r²SCAN run on Ru2VSi [Fm-3m] finished: cell volume V (Z = 4) = 205.3 Å³, volume per atom = 12.83 Å³
AM05 run on AlNi₂Y₂ [Immm] finished: cell volume V (10 atoms) = 181.6 Å³
r²SCAN run on Sn₄Si₃Ge₅ [Cm] finished: cell volume V (Z = 2) = 622.3 Å³, volume per atom = 25.93 Å³
r²SCAN run on Na2TlBi [Pmmn] finished: cell volume V = 225.9 Å³, number of formula units Z = 2
PBEsol run on BiHgRbBr₃Cl₃ [P1] finished: cell volume V = 322.4 Å³, number of atoms in the cell = 9
r²SCAN run on WVHf₃C₅ [R3m] finished: cell volume V (hexagonal axes, 30 atoms) = 337.3 Å³
r²SCAN run on Rb₄HClBr₂ [P2/m] finished: cell volume V = 296.5 Å³, number of formula units Z = 1
rigid-ion Morse (force field) run on ZrBaO₃ [I4/mcm] (remark: doubtful) finished: cell volume V = 295.6 Å³, number of atoms in the cell = 20, volume per atom = 14.78 Å³
r²SCAN run on V3Mo2Re4N8 [P-6m2] finished: cell volume V (Z = 1) = 168.0 Å³
r²SCAN+rVV10 run on MgK₃Rb₃Br₈ [R-3m] finished: cell volume V (hexagonal axes) = 1718 Å³, number of formula units Z = 3
rev-vdW-DF2 run on Mn2As2Se5S3 [P1] finished: cell volume V (12 atoms) = 249.2 Å³
BLYP run on NaBa2Cu3S5 [C2/m] finished: cell volume V = 1022 Å³, number of atoms in the cell = 44